Computed values

Within r2SCAN+rVV10 with HSE06 band edges, thulium on the potassium site in K3NbSe4 [Pnma, #62] (8d: 0.06, 0.55, 0.29) (remark: further charges may be stable) is found to have a number of unpaired non-4f electrons (q = +2) of 0.00, a number of unpaired non-4f electrons (q = +1) of 1 and a number of unpaired non-4f electrons (q = 0) of 0.00.
Er on V's site in AlVO4 [P-1] (site 2i at 0.2 0.1 0.84) was studied in r2SCAN with HSE06 band edges, where its number of unpaired non-4f electrons (q = +3) equals 1, its number of unpaired non-4f electrons (q = +1) equals 1, its number of unpaired non-4f electrons (q = 0) equals 0.00, its number of unpaired non-4f electrons (q = -1) equals 1 and its number of unpaired non-4f electrons (q = -2) equals 0.00.